Calculated properties

Crystal  Symmetry  System  Theory  Cleavage energy [J/m2]
monoclinic Pt2HfSe3Te3  Cm  freestanding sheet, 2 ML  rVV10  0.47
rhombohedral SbAt3  R-3  freestanding sheet, 3 ML  r2SCAN+D3(BJ)  0.23
SnGeSe2  P21/m  sheet, 2 layers  rVV10  0.52
monoclinic ScTeSe4  C2/m  freestanding sheet, layer number N = 1  rVV10  0.45